{"compound": "V6WFe", "space_group": "Amm2", "method": "r2SCAN", "Fe-projected spin moment magnitude from a calculation with spin-orbit coupling [μB]": 1.75, "total spin magnetic moment with spin-orbit coupling [μB per formula unit]": 0.88}
{"compound": "CuSn(NH3)2(OH)6", "space_group": "P-1, triclinic", "method": "r2SCAN+U+rVV10", "Cu-projected spin moment magnitude from a calculation with spin-orbit coupling [μB]": 0.70}
{"compound": "RbNiNpS4", "space_group": "P21/m", "method": "r2SCAN", "Ni-projected spin moment magnitude from a calculation with spin-orbit coupling [μB]": 0.87, "Np-projected spin moment magnitude from a calculation with spin-orbit coupling [μB]": 2.66}
{"compound": "Ba3MnU2S9", "space_group": "P-3m1, trigonal", "method": "r2SCAN+rVV10", "Mn-projected spin moment magnitude from a calculation with spin-orbit coupling [μB]": 4.03, "U-projected spin moment magnitude from a calculation with spin-orbit coupling [μB]": 1.22}
{"compound": "Ga2CrPuO8", "space_group": "Cmmm", "method": "r2SCAN", "Cr-projected spin moment magnitude from a calculation with spin-orbit coupling [μB]": 1.67, "Pu-projected spin moment magnitude from a calculation with spin-orbit coupling [μB]": 2.06, "total spin magnetic moment with spin-orbit coupling [μB per formula unit]": 3.89}
{"compound": "ZrTaFeRu", "space_group": "P4mm", "method": "r2SCAN", "Zr-projected spin moment magnitude from a calculation with spin-orbit coupling [μB]": 0.18, "Ta-projected spin moment magnitude from a calculation with spin-orbit coupling [μB]": 0.20, "Fe-projected spin moment magnitude from a calculation with spin-orbit coupling [μB]": 1.74, "total spin magnetic moment with spin-orbit coupling [μB per formula unit]": 1.06}
{"compound": "RbLiHgF6", "space_group": "P312, trigonal", "method": "r2SCAN", "Hg-projected spin moment magnitude from a calculation with spin-orbit coupling [μB]": 0.57, "F-projected spin moment magnitude from a calculation with spin-orbit coupling [μB]": 0.23, "total spin magnetic moment with spin-orbit coupling [μB per formula unit]": 1.97}
{"compound": "Ta6Cr5Mn", "space_group": "Immm", "method": "r2SCAN", "Ta-projected spin moment magnitude from a calculation with spin-orbit coupling [μB]": 0.22, "Mn-projected spin moment magnitude from a calculation with spin-orbit coupling [μB]": 0.47, "total spin magnetic moment with spin-orbit coupling [μB per formula unit]": 3.98}
{"compound": "LiScPaSe4", "space_group": "Imma, orthorhombic", "method": "r2SCAN+rVV10", "Pa-projected spin moment magnitude from a calculation with spin-orbit coupling [μB]": 0.87}
{"compound": "Ni5Rh4Ir", "space_group": "C2/m", "method": "r2SCAN", "Ni-projected spin moment magnitude from a calculation with spin-orbit coupling [μB]": 0.89, "Rh-projected spin moment magnitude from a calculation with spin-orbit coupling [μB]": 0.63, "Ir-projected spin moment magnitude from a calculation with spin-orbit coupling [μB]": 0.46, "total spin magnetic moment with spin-orbit coupling [μB per formula unit]": 7.06}
{"compound": "MnPdPtZn", "space_group": "I-4m2, tetragonal", "method": "r2SCAN", "Mn-projected spin moment magnitude from a calculation with spin-orbit coupling [μB]": 4.04}
{"compound": "UNiGa", "space_group": "P-62m, hexagonal", "method": "r2SCAN", "U-projected spin moment magnitude from a calculation with spin-orbit coupling [μB]": 1.76}
{"compound": "MnPdAu2", "space_group": "P4/mmm, tetragonal", "method": "r2SCAN", "Mn-projected spin moment magnitude from a calculation with spin-orbit coupling [μB]": 4.35}
{"compound": "Ca2RhIrO6", "space_group": "C2/m", "method": "r2SCAN", "Rh-projected spin moment magnitude from a calculation with spin-orbit coupling [μB]": 0.35, "Ir-projected spin moment magnitude from a calculation with spin-orbit coupling [μB]": 0.53, "total spin magnetic moment with spin-orbit coupling [μB per formula unit]": 1.93}
{"compound": "Pd14PtIn", "space_group": "Amm2", "method": "r2SCAN", "Pt-projected spin moment magnitude from a calculation with spin-orbit coupling [μB]": 0.20, "total spin magnetic moment with spin-orbit coupling [μB per formula unit]": 3.28}
{"compound": "Na2LiPuBr6", "space_group": "R3, rhombohedral", "method": "r2SCAN+U", "Pu-projected spin moment magnitude from a calculation with spin-orbit coupling [μB]": 4.64, "total spin magnetic moment with spin-orbit coupling [μB per formula unit]": 4.86}
{"compound": "Co3Ir2Pt2", "space_group": "C2/m, monoclinic", "method": "r2SCAN", "Co-projected spin moment magnitude from a calculation with spin-orbit coupling [μB]": 2.11, "Ir-projected spin moment magnitude from a calculation with spin-orbit coupling [μB]": 0.35, "Pt-projected spin moment magnitude from a calculation with spin-orbit coupling [μB]": 0.30, "total spin magnetic moment with spin-orbit coupling [μB per formula unit]": 7.27}
{"compound": "CsPu2F8", "space_group": "C2/m", "method": "r2SCAN", "Pu-projected spin moment magnitude from a calculation with spin-orbit coupling [μB]": 3.86}
{"compound": "CsYPuI6", "space_group": "P312", "method": "r2SCAN+U", "Pu-projected spin moment magnitude from a calculation with spin-orbit coupling [μB]": 5.44, "total spin magnetic moment with spin-orbit coupling [μB per formula unit]": 5.86}
{"compound": "Ti2WCo", "space_group": "P4/mmm, tetragonal", "method": "r2SCAN", "Ti-projected spin moment magnitude from a calculation with spin-orbit coupling [μB]": 0.21, "Co-projected spin moment magnitude from a calculation with spin-orbit coupling [μB]": 1.25}
{"compound": "Y5Fe2Au", "space_group": "I4/mcm", "method": "r2SCAN", "Y-projected spin moment magnitude from a calculation with spin-orbit coupling [μB]": 0.24, "Fe-projected spin moment magnitude from a calculation with spin-orbit coupling [μB]": 2.41, "total spin magnetic moment with spin-orbit coupling [μB per formula unit]": 1.96}
{"compound": "Ti2IrAu2", "space_group": "Cmmm, orthorhombic", "method": "r2SCAN", "Ti-projected spin moment magnitude from a calculation with spin-orbit coupling [μB]": 0.49}
{"compound": "Rb2CrU3O12", "space_group": "R-3m, rhombohedral", "method": "r2SCAN+U", "Cr-projected spin moment magnitude from a calculation with spin-orbit coupling [μB]": 1.72, "total spin magnetic moment with spin-orbit coupling [μB per formula unit]": 2.01}
{"compound": "V2FePt8", "space_group": "C2/m, monoclinic", "method": "r2SCAN", "V-projected spin moment magnitude from a calculation with spin-orbit coupling [μB]": 1.11, "Fe-projected spin moment magnitude from a calculation with spin-orbit coupling [μB]": 3.46, "total spin magnetic moment with spin-orbit coupling [μB per formula unit]": 1.90}